Calculated properties

GGA-PBEsol predicts that zirconium lead arsenide (Zr5Pb3As) (P63/mcm) has a PBEsol orientation-averaged coefficient of linear thermal expansion α at 300 K in the full quasiharmonic approximation of 10.4 ppm/°C and a proportion of the expansion from γ > 0 modes offset by γ < 0 modes at 300 K in PBEsol of 0.0 %. r²SCAN+U predicts that lithium chromium fluoride (LiCr2F6) (Pc) has a max. atomic moment of 3.12 μB, a volume magnetization μ0M of 0.80 T and an E(lowest non-FM order) − E(FM) of 2.6 meV per magnetic atom. r²SCAN, for its lowest face predicts that the Li-Ca compound LiCa (Pm-3m) has a surface energy of 0.50 J m⁻² and a workfunction ϕ of 3.03 eV. GGA-PBE gives the Fe-Co-Pt compound FeCo2Pt (P4/mmm) a theoretical VBM–CBM gap of 0.00 eV. r²SCAN+D4 gives α′-gallium(III) sulfide (Cc) a magnetization M of 0.00 μB per atom. r²SCANh predicts that HfCdTeO6 (P321) has a theoretical lowest direct bandgap of 4.34 eV and a calculated density of 7.66 g/cm3. r²SCAN+rVV10 gives SbAsI3Br3 (R3) a mean atomic volume of 37.3 A^3/atom. r²SCAN+U predicts that bismuth chromium oxide (BiCrO4) (P6222) (remark: the magnetic order is undecided) has a max. atomic moment of 0.79 μB, a volume magnetization μ0M of 0.12 T, an absolute value of the spin polarization at EF of 100 % and an E(lowest non-FM order) − E(FM) of 1 meV per magnetic atom. r²SCAN+U gives Ac2CoTiO6 (C2/m) a calculated density of 8.50 g/cm3 and a decomposition energy ΔEd (compound minus competing phases) of -56 meV atom⁻¹. r²SCAN+rVV10 predicts that Cs2CaMgBi2 (Pccm) has a calculated density of 5.06 g/cm3, a decomposition energy ΔEd (compound minus competing phases) of 6 meV atom⁻¹ and a cohesive energy Ec of 2.56 eV per atom. GGA-PBEsol predicts that wurtzite AlN (P63mc) (+1% uniaxial strain along [0001]) has an a-axis length of 3.109 Å, a unit-cell edge length c of 5.039 Å, a calculated density of 3.228 g/cm3, a nearest-neighbor distance averaged over all atoms of 1.895 Å, a minimum first-shell distance around N of 1.895 Å and a maximum first-shell N–neighbour separation r_max of 1.912 Å. As measured, unstrained AlN (P63mc) has a = 3.112, c = 4.982 Å (300 K). As measured, unstrained AlN (wurtzite, P63mc) has a density of 3.3 g/cm³ (298 K). VASP (PBEsol) gives GaSe grown at 700 °C (anion share 1) with Cd at a doping level of 10^17 cm⁻³ (remark: in holes, at the solubility limit) a log₁₀(doping limit/cm⁻³) of 17.62. r²SCAN+rVV10 predicts that BST50 (P63/mmc) has a mean atomic volume of 13.0 A^3/atom. GGA-PBE predicts that manganese iridium carbide (MnIr3C) (R3m) has a max. atomic moment of 2.68 μB, a volume magnetization μ0M of 0.00 T, an absolute value of the spin polarization at EF of 0.0 % and an E(lowest non-FM order) − E(FM) of -254 meV per magnetic atom. LDA gives AgMo3 (Pm-3m) (on the lattice of AgAl3) a mean density of states in a window of roughly ±0.2 eV centred on EF of 0.645 states/eV per atom and a Fermi-surface average of vF of 5.995 10⁵ m/s. SevenNet-l3i5 (machine-learned potential) gives magnesium germanium nitride (P3m1) (+0.75% (0001) biaxial strain) a mean atomic volume of 12.4 A^3/atom. r²SCAN+U predicts that NaMn4O5 (Cm) has a calculated density of 4.99 g/cm3. r²SCAN+rVV10 predicts that CoBrCl (P2221) has a magnetization M of 0.00 μB per atom. r²SCAN predicts that strontium manganese oxide (SrMnO2) (P63mc) has a max. atomic moment of 3.79 μB, a volume magnetization μ0M of 0.00 T and an E(lowest non-FM order) − E(FM) of -59 meV per magnetic atom. r²SCAN predicts that the Au-Ag-In compound AuAg2In (P-3m1) has an elastic stiffness constant C13 of 79.16 GPa, an elastic stiffness constant C33 of 143.3 GPa, an elastic stiffness constant C44 of 27.65 GPa, a VRH Poisson's ratio of 0.423, a polycrystalline P-wave velocity of 3.066 km/s and a vt (polycrystal) of 1.120 km/s. PBEsol+DMFT at 600 K with a fixed double counting, paramagnetic predicts that calcium scandium iron silicide (Ca2ScFe2Si3) (Cmcm) (double counting: fixed, kelvin: 600) has a DMFT bandgap Eg in the PM phase of 0.0 eV, a mass renormalisation factor within DMFT of 1.7, a γ_DMFT per f.u. of 35.5 mJ/(mol K²), a largest long-lived local moment along one axis in paramagnetic DMFT of 0.9 μB and a maximum root-mean-square z component of the instantaneous local moment in DMFT of 1.94 μB. PET-OMAD-S (machine-learned potential) gives chalcopyrite Ga2PAs a ΔEf of -0.36 eV per atom. r²SCAN+rVV10 gives rubidium aluminum chloride (Rb3AlCl6) (Fm-3m) a mean atomic volume of 30.2 A^3/atom. r²SCAN gives Rb2C2O5 (P21) a calculated density of 3.22 g/cm3 and a cohesive energy Ec of 5.19 eV per atom. EDIP (force field) predicts that wurtzite silicon carbide (-2.25% (10-10) biaxial strain) has a lowest zone-center optical phonon frequency (negative if imaginary) of 318.0 cm-1. Our DFT code (PBEsol) predicts that MgO: MgO with 3 N added, in charge state +1, structure 6f0f87 has a relative energy (starting structure = 0) of -0.67 eV. PET-OMAD-S (machine-learned potential) gives Sn3STe2 (P-3m1) a K0 of 49 GPa. r²SCAN+U gives potassium vanadium oxide (KV3O5) (P-1) a mean atomic volume of 11.8 A^3/atom. r²SCAN+U predicts that CoLiP3O9 (P212121) has a mean atomic volume of 11.2 A^3/atom. PBE+D3(BJ) gives gallium aluminum nitride (GaAlN2) (R3m) an electron effective mass of 0.22 m_e. r²SCAN+rVV10 gives strontium calcium nitride (Sr2Ca4N3) (C2/m) a theoretical VBM–CBM gap of 0.00 eV. GGA-PBEsol predicts that NbWMo2 (Cmmm) has an a-axis length of 3.164 Å, a b lattice parameter of 4.485 Å, a unit-cell edge length c of 8.958 Å, a calculated density of 12.24 g/cm3 and a nearest-neighbor distance averaged over all atoms of 2.712 Å.